Calculated properties

- monoclinic Zn₂Cu₃Y₂ [C2/m, #12]: DFT-r2SCAN unscreened Drude plasma energy 4.25 eV, lowest unscreened intraband plasma energy over electric-field directions 3.24 eV, lowest plasmon energy 13.13 eV, plasmonic quality factor −ε1/ε2 at 633 nm 0.55, solar absorptivity of the opaque material 34 %, luminous transmittance T_lum for a 10 nm thin film 33 %
- YMg2 [Pnma]: DFT-r2SCAN unscreened Drude plasma energy 3.13 eV, lowest unscreened intraband plasma energy over electric-field directions 3.06 eV, lowest plasmon energy 11.28 eV, plasmonic quality factor −ε1/ε2 at 633 nm 0.27, solar absorptivity of the opaque material 39 %, luminous transmittance T_lum for a 10 nm thin film 27 %
- orthorhombic Pd₂La₂Ge₃ [Cmcm, #63]: DFT-r2SCAN unscreened Drude plasma energy 2.32 eV, lowest unscreened intraband plasma energy over electric-field directions 1.76 eV, lowest plasmon energy 13.62 eV, solar absorptivity of the opaque material 49 %, luminous transmittance T_lum for a 10 nm thin film 23 %, width of the hyperbolic region 0.00 eV
- tetragonal PtIrTi₂ [P4/mmm, #123]: DFT-r2SCAN unscreened Drude plasma energy 5.27 eV, lowest unscreened intraband plasma energy over electric-field directions 5.18 eV, lowest plasmon energy 12.47 eV, solar absorptivity of the opaque material 41 %, luminous transmittance T_lum for a 10 nm thin film 17 %, width of the hyperbolic region 0.00 eV
- orthorhombic AlZr₂Si [Pmmn, #59]: DFT-r2SCAN unscreened Drude plasma energy 3.52 eV, lowest unscreened intraband plasma energy over electric-field directions 2.82 eV, lowest plasmon energy 16.84 eV, solar absorptivity of the opaque material 49 %, luminous transmittance T_lum for a 10 nm thin film 25 %, width of the hyperbolic region 0.00 eV
- rhombohedral Zn₂BaLi₂Si₂ [R3̄m, #166]: DFT-r2SCAN unscreened Drude plasma energy 2.89 eV, lowest unscreened intraband plasma energy over electric-field directions 2.06 eV, lowest plasmon energy 11.75 eV, solar absorptivity of the opaque material 61 %, luminous transmittance T_lum for a 10 nm thin film 43 %, width of the hyperbolic region 0.00 eV
- monoclinic Ag₄MgCa [C2/m, #12]: DFT-r2SCAN unscreened Drude plasma energy 6.10 eV, lowest unscreened intraband plasma energy over electric-field directions 5.67 eV, lowest plasmon energy 9.20 eV, plasmonic quality factor −ε1/ε2 at 633 nm 1.8, solar absorptivity of the opaque material 22 %, luminous transmittance T_lum for a 10 nm thin film 41 %
- tetragonal CoFe₂Mn [I4/mmm, #139]: DFT-r2SCAN unscreened Drude plasma energy 4.76 eV, lowest unscreened intraband plasma energy over electric-field directions 4.49 eV, lowest plasmon energy 11.20 eV, solar absorptivity of the opaque material 41 %, luminous transmittance T_lum for a 10 nm thin film 14 %, width of the hyperbolic region 0.00 eV
- HfTa2B6 [P6/mmm]: DFT-r2SCAN unscreened Drude plasma energy 7.72 eV, lowest unscreened intraband plasma energy over electric-field directions 7.59 eV, lowest plasmon energy 23.86 eV, plasmonic quality factor −ε1/ε2 at 633 nm 0.79, solar absorptivity of the opaque material 29 %, luminous transmittance T_lum for a 10 nm thin film 32 %
- orthorhombic AlCuMg [Fmmm, #69]: DFT-r2SCAN unscreened Drude plasma energy 6.73 eV, lowest unscreened intraband plasma energy over electric-field directions 5.60 eV, lowest plasmon energy 14.05 eV, plasmonic quality factor −ε1/ε2 at 633 nm 0.50, solar absorptivity of the opaque material 25 %, luminous transmittance T_lum for a 10 nm thin film 15 %
- hexagonal Bi₃Ca₅O₁₂ [P6̄2m, #189]: DFT-r2SCAN unscreened Drude plasma energy 1.86 eV, lowest unscreened intraband plasma energy over electric-field directions 1.41 eV, lowest plasmon energy 1.17 eV, interband absorption onset energy 2.86 eV, width of the transparent region above the plasmon frequency 1.69 eV, solar absorptivity of the opaque material 83 %
- trigonal ZrSc₂N₃ [P3̄m1, #164]: DFT-r2SCAN unscreened Drude plasma energy 4.92 eV, lowest unscreened intraband plasma energy over electric-field directions 3.55 eV, lowest plasmon energy 2.01 eV, interband absorption onset energy 0.49 eV, width of the transparent region above the plasmon frequency 0.60 eV, plasmonic quality factor −ε1/ε2 at 633 nm 0.93
- monoclinic PdNi₆V₂ [C2/m, #12]: DFT-r2SCAN unscreened Drude plasma energy 2.89 eV, lowest unscreened intraband plasma energy over electric-field directions 2.52 eV, lowest plasmon energy 11.11 eV, plasmonic quality factor −ε1/ε2 at 633 nm 0.15, solar absorptivity of the opaque material 32 %, luminous transmittance T_lum for a 10 nm thin film 8 %
- rhombohedral Ir₃MgSc₄ [R3̄m, #166]: DFT-r2SCAN unscreened Drude plasma energy 3.65 eV, lowest unscreened intraband plasma energy over electric-field directions 3.46 eV, lowest plasmon energy 13.65 eV, plasmonic quality factor −ε1/ε2 at 633 nm 0.37, solar absorptivity of the opaque material 45 %, luminous transmittance T_lum for a 10 nm thin film 32 %
- cubic IrMoTaZr [F4̄3m, #216]: DFT-r2SCAN unscreened Drude plasma energy 3.38 eV, lowest plasmon energy 14.49 eV, solar absorptivity of the opaque material 41 %, luminous transmittance T_lum for a 10 nm thin film 14 %, avg. Im ε_inter for λ from 800 to 2500 nm 35
- monoclinic Hg₂AgTl₂Br₈ [C2/m, #12]: r²SCAN+rVV10 unscreened Drude plasma energy 1.31 eV, lowest unscreened intraband plasma energy over electric-field directions 0.06 eV, lowest plasmon energy 0.93 eV, interband absorption onset energy 1.21 eV, width of the transparent region above the plasmon frequency 0.28 eV, solar absorptivity of the opaque material 81 %